BaCu3NbO5 in C2/m, #12 / r²SCAN / net moment per formula unit 0.00 μB
Y2Ti2Co15 in R-3m, #166 / r²SCAN / net magnetic moment 21.24 μB per formula unit
Mn2ZrWO8 in Cmmm / r²SCAN+rVV10 (remark: not the ground state) / total spin moment 8.00 μB/formula unit
CaPbZnGa2GeO8 in Pc, #7 / r²SCAN / total magnetic moment per formula unit 0.00 μB
ScHfRu2 in Fm-3m / r²SCAN+rVV10 / total magnetic moment 0.00 μB/formula unit
Mg3Ti9O20 in P1, #1 / r²SCAN+U / magnetic moment per formula unit 1.00 μB
Zr2Mo3C5 in P63/mmc, #194 / r²SCAN / net magnetic moment 0.00 μB/formula unit
Cu3Au-type Mn3Sb / LDA+SOC / total magnetic moment 8.26 μB/formula unit
B2 ZrRu / PBE0 / magnetic moment 0.00 μB per formula unit
ThTiN2 in Pnma, #62 / r²SCAN / total spin moment 0.00 μB/formula unit
Cr2Te4O11 in P21/c, #14 / r²SCAN+U / net moment 0.00 μB/formula unit
Ti2MnNi2Al5 in P4/mbm, #127 / r²SCAN / total magnetic moment 0.00 μB per formula unit